MACE-MPA-0 (machine-learned potential) predicts that Lu1 O7 Sc1 Si2 [#5] has a unit-cell volume of 269.8 Å³ and a number of formula units Z of 2.
r²SCAN gives B2 PdCu a unit cell volume of 26.46 Å³ and a number of atoms in the cell of 2.
PBE gives Ge2 Ni3 Pd1 Pt2 Si1 [#6] a unit cell volume of 125.0 Å³, a number of formula units Z of 1 and a volume per atom of 13.89 Å³.
BEEF-vdW gives ZrTaCoNi3 [R3m] a volume of the conventional unit cell (hexagonal axes) of 244.0 Å³, a number of formula units Z of 3 and a volume per atom of 13.55 Å³.
r2SCAN+U gives CoMnO(AsO4) [C2/c] a volume of the unit cell of 375.4 Å³ and a number of atoms in the cell of 32.
r²SCAN predicts that Ni1 Sc1 Zr2 [#63] has a unit cell volume (16 atoms) of 318.2 Å³.
r²SCAN predicts that P4 Sn1 Tl2 Zn1 [#121] has a cell volume V of 399.4 Å³, a number of atoms in the cell of 16 and a volume per atom of 24.96 Å³.
PBEsol gives m-Ni₄B₃ a conventional cell volume (Z = 4) of 233.1 Å³ and a volume per atom of 8.323 Å³.
r2SCAN+rVV10 predicts that K2PdSe2 [Immm] has a volume of the conventional unit cell of 264.5 Å³ and a number of atoms in the cell of 10.
PET-OMAD-S (machine-learned potential) predicts that Mg2 Sb1 Sc1 [#123] has a unit-cell volume of 86.24 Å³ and a number of formula units Z of 1.
PBEsol+U predicts that matlockite-type CeOCl has a cell volume of 112.4 Å³ and a number of atoms in the cell of 6.
r²SCAN predicts that O8 W2 Zr1 [#31] has a unit-cell volume of 398.4 Å³, a number of atoms in the cell of 22 and a volume per atom of 18.11 Å³.
PBEsol gives Fe1 Pd1 [#70] a cell volume V of 211.8 Å³ and a number of formula units Z of 8.
HSE06 predicts that Lu2 O5 Se1 [#14] has a cell volume V (Z = 4) of 461.8 Å³ and a volume per atom of 14.43 Å³.
r2SCAN+rVV10 gives Cd4BeTe5 [I-4] a unit cell volume of 634.8 Å³ and a number of formula units Z of 2.
r²SCAN predicts that Ba2 O3 Zn1 [#15] has a volume of the conventional unit cell of 836.7 Å³, a number of atoms in the cell of 48 and a volume per atom of 17.43 Å³.